MnFe8Pd2Ni [Pmm2] was studied in HSE06 (remark: doubtful: the cell isn't fully relaxed; another spin order may be lower), where its net magnetic moment per f.u. equals 30.13 μ_B.